DFT results

the C40 TaGe₂(0001)/tetragonal InGaSb₂(100) [zincblende (110)] interface was studied in r2SCAN+rVV10, where its minimum atom–atom distance between film and substrate equals 2.67 Å and its interfacial dipole energy equals 0.11 eV.
the AlB2-type ThNi₂(0001)/tetragonal HfO₂(101) interface was studied in r2SCAN+rVV10, where its minimum atom–atom distance between film and substrate equals 1.91 Å and its interfacial dipole energy equals 0.349 eV.
I4/mmm In(001) on I41md TaP(001) was studied in r2SCAN+rVV10, where its minimum atom–atom distance between film and substrate equals 2.98 Å and its contact potential difference Φ(In) − Φ(TaP) equals -0.543 eV.
the cubic SiC₂N₄(100)/cubic GeTe(100) interface was studied in r2SCAN+rVV10, where its minimum atom–atom distance between film and substrate equals 1.93 Å.